Calculated properties

| compound | space group | case | theory | remark | result | expt. |
|---|---|---|---|---|---|---|
| johachidolite (CaAlB3O7) | - | (110) surface plane, half a layer of BO termination above O, from the bulk band edges | HSE | - | surface ionization potential 9.11 eV | - |
| TiPtSi | Pnma | - | r²SCAN | metallic, and in good metals electrons carry most of the heat | B/G ratio 1.95; longitudinal speed of sound 5.81 km/s; transverse speed of sound 3.21 km/s; mean acoustic wave velocity 3.57 km/s; characteristic Debye temperature Θ 434 K; theoretical minimum κL 1.1 W/m-K | - |
| Cl3F | #36 | at 8 GPa | r²SCAN+D3(BJ) | without LO-TO splitting | highest phonon wavenumber at q = 0 (without LO–TO splitting) 489 cm-1 | - |
| α-NbO2 | - | - | revPBE+D3 | - | heat of formation -2.40 eV atom⁻¹ | formation enthalpy = -2.7439 eV/atom |
| Ag5(PO4)Se | P4/nmm | (100) surface, ending in 2 Ag over O | r²SCAN | - | mean in-plane tensile surface stress 0.5 N/m | - |
| RbYZnSe3 | Cmcm | - | r²SCAN+rVV10 | - | cell volume per atom 28.0 Å³ per atom | - |
| AlCrF5 | #71 | - | r²SCAN + SOC | - | magnetocrystalline anisotropy constant 0.24 MJ/m³; magnetic anisotropy energy (MAE) 0.12 meV per magnetic atom; magnetic hardness parameter 0.98; theoretical maximum energy product 62 kJ/m³; spin magnetization μ₀M 0.56 T | - |
| CsRb2U2O7 | Cmcm | - | r²SCAN+U | - | net spin magnetisation including spin-orbit coupling 0.94 μB per formula unit | - |
| Ba2BN2F | #62 | - | r²SCAN shifted to the HSE06 gap | - | static refractive index n(0) 1.91; electronic dielectric constant 3.63; optical constant n at 589 nm 1.96; optical birefringence (λ → ∞) 0.138; refractive-index anisotropy at 589 nm 0.164; Abbe number 21 | - |
| K2SrNpS4 | #10 | - | r²SCAN+rVV10 shifted to the HSE06 gap | - | index of refraction at 589 nm for light polarized 37° from the c-axis 2.04; real part of the refractive index at 589 nm with the electric field 19° off the a axis 2.25; nb(589 nm) 2.25 | - |
| Cs2CaCd2O4 | #12 | - | HSE | - | unit cell dimension a 13.71 angstrom; b-axis length 3.773 angstrom; length of lattice vector c 9.592 angstrom | - |
| Hf2Te | C2/m | - | r²SCAN | - | cell volume per atom 24.1 Å³ per atom | - |
| Pb2P2O7 | #2 | - | r²SCAN shifted to the HSE06 gap | - | index of refraction at 589 nm for light polarized 45° from the c-axis 1.91; refractive index for 589 nm light polarised at an angle of 20° to the b-axis 1.91; real part of the refractive index at 589 nm with the electric field 44° off the a axis 1.93 | - |
| Ba4CaCu2V4F28 | #5 | - | r²SCAN+U | - | volume magnetization μ0M 0.085 T | - |
| cubic Cs2NaSbCl6 | - | - | HSE | - | theoretical direct gap Eg^dir 4.08 eV; theoretical E_gap with SO coupling 3.79 eV; theoretical minimum direct band gap with spin-orbit coupling 3.99 eV | - |
| SrAg2MgF6 | P21/c | - | r²SCAN | - | elastic tensor component C46 6.3 GPa | - |
| Rb2CdPbTe4 | #121 | - | evGW@r²SCAN | - | theoretical bandgap 0.97 eV | - |
| Zr8O2N3 | #12 | - | r²SCAN | - | energy above the lowest-energy combination of other phases 109 meV per atom; cohesive energy (E_coh) 6.78 eV atom⁻¹; electronic density of states at the Fermi level N(EF) 0.41 per eV per atom | - |
| Nb2AlB6 | P6/mmm | - | r²SCAN | - | main component Vzz of the EFG tensor at Nb 4.03 ×10²¹ V/m²; EFG asymmetry parameter η at the Nb site 0.00; Nb quadrupolar coupling constant CQ (absolute value) 31.2 MHz; maximum niobium nuclear quadrupole resonance (NQR) frequency 5.20 MHz; main component Vzz of the EFG tensor at Al 0.80 ×10²¹ V/m²; EFG asymmetry parameter η at the Al site 0.00 | - |
| Rb2InTe2 | #14 | - | DD-RSH-CAM with spin-orbit coupling | - | theoretical bandgap 2.60 eV | - |
| Ba2ScPd7P3 | I-4m2 | - | r²SCAN | - | interband ε2 averaged over 800–2500 nm 24 | - |
| Ba2BiBr | R-3m | - | rSCAN | - | theoretical bandgap 1.05 eV | - |
| D022 NbAl3 | I4/mmm | - | r²SCAN | - | N_4d(EF) of Nb in states/(eV·Nb atom) 0.45; N_3p(EF) of Al in states/(eV·Al atom) 0.019 | - |
| quartz-type AlAsO4 | - | at 600 K | r²SCAN | - | median mean free path of heat carriers 11 nm; median group velocity of heat-carrying phonons 2.9 km/s; median relaxation time of heat-carrying phonons 4.4 ps | - |
| ZrTa2Tc3 | #123 | - | r²SCAN | - | N_4d(EF) of Zr in states/(eV·Zr atom) 0.21; N_5d(EF) of Ta in states/(eV·Ta atom) 0.19; N_4d(EF) of Tc in states/(eV·Tc atom) 0.56 | - |
| TlPuGeO5 | P-1 | - | r²SCAN | - | theoretical direct gap Eg^dir 0.99 eV; theoretical E_gap with SO coupling 0.91 eV | - |
| Ag2CuPSe4 | #82 | conduction-band electrons | HSE06 + SOC | - | maximum power factor divided by relaxation time at 300 K 3.7 ×10¹⁰ W/(m K² s); maximum power factor divided by relaxation time at 600 K 12 ×10¹⁰ W/(m K² s); maximum power factor divided by relaxation time at 900 K 24 ×10¹⁰ W/(m K² s) | - |
| BiBO3 | #14 | - | HSE | - | theoretical direct gap Eg^dir 4.43 eV; theoretical E_gap with SO coupling 3.95 eV | - |
| GdTaO4 | P2/c | - | r²SCAN | - | Gd-projected ⟨ωph⟩ 139 cm-1; Ta-projected ⟨ωph⟩ 186 cm-1; O-projected ⟨ωph⟩ 451 cm-1 | - |
| LiYSn2 | #139 | - | r²SCAN+D3(BJ)+SOC | - | electronic density of states near the Fermi level (within about 0.2 eV) 0.313 states/eV per atom; average vF 6.559 10⁵ m/s | - |
| Sc6CoSn2 | #189 | - | r²SCAN | - | interband ε2 at 0.5 eV 42; interband ε2 at 0.75 eV 33; interband ε2 at 1 eV 24; interband ε2 at 1.25 eV 18; interband ε2 at 1.5 eV 15; interband ε2 at 2 eV 15 | - |
| Mg2CdZnSe4 | #156 | - | HSE | - | theoretical Eg^dir 2.270 eV | - |